First-principles data

PBEsol predicts that alpha-PbO2-type germanium(IV) oxide has a volume of the conventional unit cell (12 atoms) of 110.8 Å³.
HSE06 predicts that HfTi2ZrO8 (Cmmm) has a volume of the conventional unit cell of 274.2 Å³ and a number of atoms in the cell of 24.